1. orthorhombic barium silicide, -1.6% biaxial strain in the (010) plane: DFT (r2SCAN) distance from silicon to the furthest atom in its first coordination sphere 2.415 angstrom, strain perpendicular to the (010) plane 1.066 %